Calculated properties

CuSbSe<sub>3</sub>Sn [P2<sub>1</sub>/m] was studied in HSE06 + spin-orbit coupling, where its intrinsic Seebeck coefficient at 300 K equals -90 μV/K, its intrinsic Seebeck coefficient at 600 K equals -17 μV/K and its intrinsic Seebeck coefficient at 900 K equals -4 μV/K. Sr5Te4Se [I4/mmm] was studied in r2SCAN + spin-orbit coupling, where its undoped a-axis Seebeck coefficient at 900 K equals -302 μV/K and its intrinsic c-axis thermopower at 900 K equals -722 μV/K. BiCuS [P1] was studied in r2SCAN + spin-orbit coupling (remark: The undoped crystal's own electrons and holes change the coefficient by 10 μV/K or more up to 10²¹ per cm³ at 300 K, up to 10²¹ at 600 K and up to 10²¹ at 900 K, and the second set's often at heavier doping and lower temperature too. Those values, of which some even have their sign reversed, hang on the overlap, and on giving electrons and holes the same relaxation time. r2SCAN can close a real gap. HSE06 gives these bands no gap), where its Seebeck coefficient along the most conductive principal axis at 300 K without doping equals -26 μV/K, its Seebeck coefficient along the most conductive principal axis at 600 K without doping equals -55 μV/K, its Seebeck coefficient along the most conductive principal axis at 900 K without doping equals -78 μV/K, its Seebeck coefficient S of the undoped material at 300 K along the axis of second-highest conductivity equals 38 μV/K, its Seebeck coefficient S of the undoped material at 600 K along the axis of second-highest conductivity equals 85 μV/K and its Seebeck coefficient S of the undoped material at 900 K along the axis of second-highest conductivity equals 113 μV/K. hR6-calcium disilicide was studied in HSE06 + spin-orbit coupling, where its intrinsic Seebeck coefficient at 300 K equals -11 μV/K, its intrinsic Seebeck coefficient at 600 K equals -21 μV/K and its intrinsic Seebeck coefficient at 900 K equals -28 μV/K. Within r2SCAN + spin-orbit coupling, Ba<sub>6</sub>S<sub>2</sub>Se<sub>3</sub>Te [C2/m] is found to have an intrinsic Seebeck coefficient at 900 K of -479 μV/K. PRuTa [Pnma] was studied in r2SCAN + spin-orbit coupling (remark: The undoped crystal's own electrons and holes change the coefficient by 10 μV/K or more up to 10²¹ per cm³ at 300 K, up to 10²¹ at 600 K and up to 10²¹ at 900 K, and the second set's often at heavier doping and lower temperature too. Those values, of which some even have their sign reversed, hang on the overlap, and on giving electrons and holes the same relaxation time. r2SCAN can close a real gap. HSE06 gives these bands no gap), where its undoped a-axis Seebeck coefficient at 300 K equals -13 μV/K, its undoped a-axis Seebeck coefficient at 600 K equals -24 μV/K, its undoped a-axis Seebeck coefficient at 900 K equals -28 μV/K, its thermopower S (undoped, b direction, 300 K) equals 4 μV/K, its thermopower S (undoped, b direction, 600 K) equals 5 μV/K and its thermopower S (undoped, b direction, 900 K) equals 2 μV/K. Al<sub>2</sub>SeTe<sub>3</sub>Zn [P1] was studied in r2SCAN + spin-orbit coupling, where its intrinsic Seebeck coefficient at 900 K equals -596 μV/K. CoAs<sub>2</sub> (cobalt diarsenide) [P2<sub>1</sub>/c] was studied in HSE06 + spin-orbit coupling, where its intrinsic Seebeck coefficient at 300 K equals 108 μV/K, its intrinsic Seebeck coefficient at 600 K equals 50 μV/K and its intrinsic Seebeck coefficient at 900 K equals 27 μV/K. Within HSE06 + spin-orbit coupling, Bi<sub>2</sub>In<sub>2</sub>Se<sub>5</sub> [P-3m1] is found to have an undoped a-axis Seebeck coefficient at 300 K of 12 μV/K, an undoped a-axis Seebeck coefficient at 600 K of 18 μV/K, an undoped a-axis Seebeck coefficient at 900 K of 17 μV/K, an intrinsic c-axis thermopower at 600 K of -14 μV/K and an intrinsic c-axis thermopower at 900 K of -34 μV/K. Within HSE06 + spin-orbit coupling, As<sub>4</sub>Pd<sub>4</sub>TiZr<sub>2</sub> [Pm] is found to have a Seebeck coefficient along the most conductive principal axis at 300 K without doping of -8 μV/K, a Seebeck coefficient along the most conductive principal axis at 600 K without doping of -15 μV/K, a Seebeck coefficient along the most conductive principal axis at 900 K without doping of -18 μV/K, a Seebeck coefficient S of the undoped material at 300 K along the axis of second-highest conductivity of 9 μV/K, a Seebeck coefficient S of the undoped material at 600 K along the axis of second-highest conductivity of 17 μV/K and a Seebeck coefficient S of the undoped material at 900 K along the axis of second-highest conductivity of 27 μV/K. In2Te2Se [I41md] was studied in HSE06 + spin-orbit coupling, where its undoped a-axis Seebeck coefficient at 900 K equals 170 μV/K and its intrinsic c-axis thermopower at 900 K equals -699 μV/K. As<sub>4</sub>HgMgSn<sub>2</sub> [I-4] was studied in HSE06 + spin-orbit coupling, where its intrinsic Seebeck coefficient at 300 K equals -560 μV/K, its intrinsic Seebeck coefficient at 600 K equals -271 μV/K and its intrinsic Seebeck coefficient at 900 K equals -175 μV/K.